Boltzmann equation in the hybrid HSE06 run on Ca2BiMnO6 in P2_1/c, temperature: 300 (remark: without scattering by spins) finished: Tr(κph)/3 at 300 K at the HSE06 level = 2.15 W/m·K, lattice thermal conductivity along the least conductive direction at 300 K (BTE, HSE06) = 1.99 W/m·K, ratio of κL along the most conductive direction to that along the least conductive at 300 K (Boltzmann transport, HSE06) = 1.13